First-principles data

| crystal | space group | method | remark | result |
|---|---|---|---|---|
| Ba4UN4 | C2/m | r2SCAN meta-GGA | the magnetic order is undecided | total magnetic moment per formula unit 0.39 μ_B |
| CdCuO2 | I-42d, #122 | GGA-PBEsol | another spin order may be lower | magnetic moment 0.92 μB per formula unit |
| CsPt2P2 | C2/m, #12 | r2SCAN meta-GGA | - | magnetic moment per formula unit 0.00 μB |
| Pt4NiCu3 | P4/mmm, #123 | r2SCAN meta-GGA | another spin order may be lower | magnetic moment per formula unit 2.00 μB |